Calculated properties

When Zr3AlCN in P-3m1 is calculated with r2SCAN meta-GGA, the atomic volume is 15.5 Å^3/atom.
We ran r2SCAN meta-GGA on Na4NpO4(OH)3·2H2O in P-1 and found that its max. polar LO freq. is 3747 cm⁻¹.
When Ca2RhSi3 in Fmmm is calculated with r2SCAN meta-GGA, the V_zz(Rh) is 11.9 ×10²¹ V/m² and the quadrupole asymmetry parameter for rhodium is 0.01.
We ran r2SCAN+rVV10 on PaHCl2 in P6_3/mmc and found that its degree of spin polarization of the current is 100 %.
We ran r2SCAN+rVV10 on Na2Cu(C5O5)2·6H2O in P-1 and found that its effective electron mass along a direction 5° from [010] is 6.5 m_0.
We ran r2SCAN meta-GGA on HfCoRhSn intermetallic in F-43m and found that its wavelength of the reflectance dip is 420 nm and its reflectivity at the dip is 41 %.
We ran r2SCAN+rVV10 on EuLu2Po4 in P2/m and found that its density of states at the Fermi level with spin-orbit coupling is 0.10 per eV per atom.
We ran r2SCAN meta-GGA on Sr4IrPd in C2/c and found that its shortest nearest-neighbor distance is 3.001 Å.
When Ba5TeSe4 in Immm (at a temperature of 300 K) is calculated with r2SCAN+rVV10, the third- to second-order force ratio F_3/F_2 in percent at classical thermal displacements is 19, the four-phonon share of heat-carrying phonon scattering in per cent is 14 and the percentage of lattice thermal conductivity from wave-like tunnelling is 5.
We ran r2SCAN+U and HSE06 on Ca2FeTaO6 in P21/c and found that its frequency of the strongest IR mode is 211 cm⁻¹, its IR intensity of the most intense mode is 1929 km/mol, its total infrared absorption intensity is 12666 km/mol and its max. polar LO freq. is 755 cm⁻¹.
When the (101) surface of Cs4TlSbCl12 in I41/amd (ending in Cl (out of SbCl3) over half a plane of Cl, 2 Cs, TlCl3 (out of TlCl4) and Cs2Cl2, from the bulk band edges) is calculated with HSE06 hybrid DFT, the surface ionization potential is 7.31 eV.
When Sc5Al2 in R-3m is calculated with r2SCAN meta-GGA, the bulk resistivity times mean free path along the axis where the product is largest is 37.6 ×10⁻¹⁶ Ω m².
We ran r2SCAN+rVV10 on the thallium neodymium sulfide TlNdS2 in R-3m and found that its mean Tl on-site force constant is 26 N/m, its mean Nd on-site force constant is 127 N/m and its mean S on-site force constant is 82 N/m.
When Zr5In intermetallic in P-62m is calculated with r2SCAN meta-GGA, the Zr–Zr nearest-neighbor distance is 3.10 Å and the nearest-neighbour Zr–In distance is 3.15 Å.
When the aluminum zirconium titanium oxide Al4ZrTi2O12 in R-3 (+3% [11-20] uniaxial strain) is calculated with r2SCAN meta-GGA, the lattice parameter c is 26.79 Å, the ρ_calc is 4.301 g/cm3, the average distance from each atom to its closest neighbor is 1.877 Å, the shortest center-to-vertex distance in the Zr coordination polyhedron is 2.113 Å, the longest Zr–neighbour distance in the first coordination sphere is 2.129 Å and the mean lateral strain ε_lat is -0.847 %.
When Cd6Hg2PS7 in Cmm2 (middle pair) is calculated with HSE06 hybrid DFT (remark: doubtful), the total spin magnetic moment of the cell is 2 μ_B.
Measurements on SiS2 (Ibam) find a density of 2020 kg/m³ (298 K). We ran HSE06 hybrid DFT on SiS2 in Pna2_1 and found that its unit-cell parameter a is 5.895 Å, its b is 7.877 Å, its lattice parameter c is 5.799 Å, its ρ_calc is 2.275 g/cm3, its average distance from each atom to its closest neighbor is 2.127 Å and its shortest center-to-vertex distance in the S coordination polyhedron is 2.126 Å.
We ran r2SCAN+rVV10 on the calcium actinium protactinium phosphide Ca2AcPaP4 in P2/m and found that its atomic volume is 25.9 Å^3/atom.
When H substituting for O in anatase TiO2 in I41/amd (12.5% H) is calculated with r2SCAN meta-GGA, the total spin magnetic moment of the cell is 0.967 μ_B and the maximum local spin moment is 0.238 μ_B.
We ran r2SCAN meta-GGA on the lanthanum iridium aluminum boride La2Ir5AlB2 in P4/mbm and found that its plasma energy ħω_p is 3.48 eV, its r.m.s. Fermi speed is 5.27 ×10⁵ m/s, its electrical resistivity times electron MFP is 22.6 ×10⁻¹⁶ Ω m², its lowest plasma frequency ω_p is 3.14 eV, its maximum plasma energy ħω_p is 4.08 eV and its ρ_0λ along the best axis is 14.0 ×10⁻¹⁶ Ω m².
We ran r2SCAN shifted to the HSE06 gap + SOC on the barium bismuth sulfide Ba4Bi2S in C2/m and found that its calculated absorption onset relative to the band gap is 0.10 eV, its direct absorption onset at α = 10 μm⁻¹ is 1.22 eV, its optical absorption coefficient for vertical transitions at a wavelength of 589 nm is 25 per μm and its theoretical maximum power conversion efficiency of a 0.5 μm thick solar cell from direct absorption is 12.4 %.
When the yttrium zirconium oxide Y4Zr3O12 in P-1 is calculated with r2SCAN + SOC, the valence-band spin splitting is 0.00 meV, the α (VB spin splitting) is 0.00 eV Å, the spin splitting Δ_CB is 0.00 meV and the spin-splitting parameter α of the conduction band is 0.00 eV Å.
We ran r2SCAN meta-GGA on Cu3(AsO4)2 in P-1 and found that its calculated dE_g^dir/d ln V is 0.93 eV, its volume dependence of the magnetic moment, ∂ln m/∂ln V is 0.03 and its inverse volume compressibility is 49.5 GPa.
When the cobalt titanium oxide CoTi2O5 in C2/c is calculated with r2SCAN+U shifted to the HSE06 gap, the index of refraction at 589 nm for light polarized perpendicular to the ab-plane is 2.37, the index of refraction for b-polarized light (589 nm) is 2.38 and the refractive index n_a at 589 nm is 2.45.